Calculated properties

formula  space group  method  result
body-centered cubic rubidium  -  BEEF-vdW  volume of the conventional unit cell (2 atoms) 188.1 Å³; volume per atom 94.05 Å³
orthorhombic TaTiGe2Si2  F222, #22  vdW-DF3-opt2  volume of the unit cell 363.4 Å³; number of formula units Z 4
rhombohedral ScCsSSe  R3m, #160  HSE06 hybrid DFT  unit cell volume (hexagonal axes, Z = 3) 330.0 Å³
tetragonal ReCs2I2Cl4  I4/mmm, #139  r²SCAN+rVV10  conventional cell volume (Z = 2) 600.1 Å³